| compound | space group | system | theory | result |
|---|---|---|---|---|
| Y₃LaB₂₄ | #65 | - | r²SCAN | unscreened plasma energy of free electrons 5.23 eV; least unscreened plasma energy over polarisations 4.90 eV; lowest plasmon 1.88 eV; width of clear window above plasmon 0.19 eV; sunlight absorbed by an opaque piece 44 %; daylight through a 10 nm film 78 % |
| In2CrF6 | P-1 | - | r2SCAN+U | rms displacement at 298 K (In, a) 0.107 Å; rms displacement at 298 K (In, b) 0.111 Å; rms displacement at 298 K (In, c) 0.112 Å; rms displacement at 298 K (Cr, a) 0.110 Å; rms displacement at 298 K (Cr, b) 0.112 Å; rms displacement at 298 K (Cr, c) 0.093 Å |
| Rh₆YSrB₄ | #47 | - | r²SCAN | elastic constant (C22) 357 GPa; elastic constant (C23) 130 GPa; elastic constant (C33) 356 GPa |
| PdNi₂F₈ | #12 | - | r2SCAN+U | vibrational free energy (50 K) 56 meV/atom; vibrational free energy (100 K) 54 meV/atom; vibrational free energy (200 K) 44 meV/atom; vibrational free energy (298 K) 25 meV/atom; vibrational free energy (600 K) -70 meV/atom; vibrational free energy (1000 K) -254 meV/atom |
| Ni₃Sc | #166 | (112̄3) surface plane | r²SCAN | surface energy 2.2 J/m2 |
| InLaTeO₆ | #149 | holes | HSE06 with spin–orbit coupling | Seebeck coefficient at 600 K (doping 1e+18 per cm³) 839 μV/K; Seebeck coefficient at 600 K (doping 1e+19 per cm³) 641 μV/K; Seebeck coefficient at 600 K (doping 1e+20 per cm³) 443 μV/K; Seebeck coefficient at 600 K (doping 1e+21 per cm³) 247 μV/K |
| TiCsI₂Cl | #63 | - | HSE06 | calculated band gap 2.7 eV |
| SrPd2Ge2 | I4/mmm | - | r²SCAN | electrons per atom (filled shells, Pd 4d) 9.3; band centre from the Fermi level (filled shells, Pd 4d) -3.46 eV; electrons per atom (filled shells, Ge 4s) 1.5; band centre from the Fermi level (filled shells, Ge 4s) -8.79 eV; electrons per atom (filled shells, Ge 4p) 3.0; band centre from the Fermi level (filled shells, Ge 4p) -3.07 eV |
| Mn₃Cs₂Te₄ | #72 | - | r2SCAN+rVV10 | bulk modulus 22 GPa |
| CuIr₂Ta | #139 | (001) biaxial strain, ε = +0.8% | r²SCAN | lowest optical phonon at the zone centre (negative if imaginary) 137.8 cm⁻¹ |
| ZnCdMg₂O₄ | #121 | (001) biaxial strain, ε = +0.8% | GGA-PBEsol | volume 13 Å³/atom |
| MgBi₄S₇ | #8 | - | r2SCAN+rVV10 | density 6.11 g/cm³ |